| composition | unit cell volume [Å³], lab-measured |
|---|---|
| Al2Au (C1 (fluorite or antifluorite type), Fm-3m, Z = 4) | 214.9 |